Simulation summary

formula; symmetry; case; method; result
Sr4PtO6; R-3c; element: Sr; r2SCAN, harmonic; "ratio of the lowest phonon gap's upper edge to its lower (1 if there is no gap) by r2SCAN 1.05; zero-point energy by r2SCAN 51.9 meV per atom; vibrational entropy at 298 K by r2SCAN 266 J/(mol K); mean frequency of Sr's vibrations by r2SCAN 147 cm⁻¹; mean force constant of Sr by r2SCAN 129 N/m; root-mean-square displacement of Sr along one axis at 0 K by r2SCAN 0.039 Å"
Cs2K2ZnP2; R-3m; element: K; r2SCAN+rVV10, harmonic; "ratio of the lowest phonon gap's upper edge to its lower (1 if there is no gap) by r2SCAN 1.92; zero-point energy by r2SCAN 21.7 meV per atom; vibrational entropy at 298 K by r2SCAN 324.1 J/(mol K); mean frequency of K's vibrations by r2SCAN 92 cm⁻¹; mean force constant of K by r2SCAN 22 N/m; root-mean-square displacement of K along one axis at 0 K by r2SCAN 0.0736 Å"
HoPd2Pb; Fm-3m; -; r2SCAN, harmonic; "ratio of the lowest phonon gap's upper edge to its lower (1 if there is no gap) by r2SCAN 1; zero-point energy by r2SCAN 15.2 meV per atom; vibrational entropy at 298 K by r2SCAN 202.8 J/(mol K)"
ThCr2Si2-type BaCu2S2; -; element: Cu; r2SCAN, harmonic; "ratio of the lowest phonon gap's upper edge to its lower (1 if there is no gap) by r2SCAN 1.12; zero-point energy by r2SCAN 26.4 meV per atom; vibrational entropy at 298 K by r2SCAN 195.5 J/(mol K); harmonic heat capacity at 298 K by r2SCAN 118.5 J/(mol K); mean frequency of Cu's vibrations by r2SCAN 94 cm⁻¹; root-mean-square displacement of Cu along one axis at 298 K by r2SCAN 0.135 Å"